Formula & Symmetry & Theory & Energy of formation [eV/atom] \\
\hline
Ta$_6$W$_3$Re & P2$_1$/m & r2SCAN & -0.2 \\
C24H32N10O10Zn & P-1 & r2SCAN+rVV10 & -0.4 \\
Cs$_6$Ni$_5$F$_{16}$ & Cmce & r2SCAN & -2.6 \\
UPuO$_5$ & C2/c & r2SCAN+U & -3.3 \\